compound	space group	theory	result
LaRh3Y2	P-3m1	r²SCAN	resistivity times mean free path along worst axis 17.8 ×10⁻¹⁶ Ω m²
TiCrCo	Imma	r²SCAN	resistivity times mean free path along worst axis 12.6 ×10⁻¹⁶ Ω m²
Ca3Cu3Al8	C2/m	r²SCAN	resistivity times mean free path along worst axis 25.9 ×10⁻¹⁶ Ω m²
Ca3In2Sn3	Cmcm	r²SCAN	resistivity times mean free path along worst axis 36.5 ×10⁻¹⁶ Ω m²
Cu2Pd9Te	P4/mmm	r²SCAN	resistivity times mean free path along worst axis 12.4 ×10⁻¹⁶ Ω m²; spin polarisation of current 10 %
ScHfGa2	P4/mmm	r²SCAN	resistivity times mean free path along worst axis 14.6 ×10⁻¹⁶ Ω m²; spin polarisation of current -2 %
BaCaGe2Ru2	P4mm	r²SCAN	resistivity times mean free path along worst axis 40.8 ×10⁻¹⁶ Ω m²
CuNbSi	Pnma	r²SCAN	resistivity times mean free path along worst axis 63.6 ×10⁻¹⁶ Ω m²
NiTe3Y4	Cmmm	r2SCAN+rVV10	resistivity times mean free path along worst axis 56.5 ×10⁻¹⁶ Ω m²
Ag4PaF10	I4/m	r²SCAN	resistivity times mean free path along worst axis 115 ×10⁻¹⁶ Ω m²; spin polarisation of current -100 %
PtTe2	R-3m	r2SCAN+rVV10	resistivity times mean free path along worst axis 39.8 ×10⁻¹⁶ Ω m²
ordered Mg1.5Zn3.5Au	R-3m	r²SCAN	resistivity times mean free path along worst axis 21.4 ×10⁻¹⁶ Ω m²
CaSbSc	I4/mmm	r2SCAN+rVV10	resistivity times mean free path along worst axis 102 ×10⁻¹⁶ Ω m²; spin polarisation of current 38 %
AuNp2Sb4	P-4m2	r2SCAN+rVV10	resistivity times mean free path along worst axis 55.2 ×10⁻¹⁶ Ω m²
Au6CuMg	P4/mmm	r²SCAN	resistivity times mean free path along worst axis 10.5 ×10⁻¹⁶ Ω m²
InPd6Sb2	P-62m	r²SCAN	resistivity times mean free path along worst axis 29.3 ×10⁻¹⁶ Ω m²
La4NiAl	P21/m	r²SCAN	resistivity times mean free path along worst axis 34.5 ×10⁻¹⁶ Ω m²; spin polarisation of current 8 %
Fe2V	I4/mmm	r²SCAN	resistivity times mean free path along worst axis 14.4 ×10⁻¹⁶ Ω m²; spin polarisation of current 15 %
CuSe4TiZr	Imma	r²SCAN	resistivity times mean free path along worst axis 58.8 ×10⁻¹⁶ Ω m²; spin polarisation of current 63 %
Ag2BaIn9	P6/mmm	r²SCAN	resistivity times mean free path along worst axis 14.9 ×10⁻¹⁶ Ω m²
NbTaZr	I4mm	r²SCAN	resistivity times mean free path along worst axis 11.5 ×10⁻¹⁶ Ω m²
GeRu4Sc5	P4/mmm	r²SCAN	resistivity times mean free path along worst axis 26.6 ×10⁻¹⁶ Ω m²
RuRhPt2	Cm	r²SCAN	resistivity times mean free path along worst axis 13.5 ×10⁻¹⁶ Ω m²
Au2NiTi	Pmmn	r²SCAN	resistivity times mean free path along worst axis 48.4 ×10⁻¹⁶ Ω m²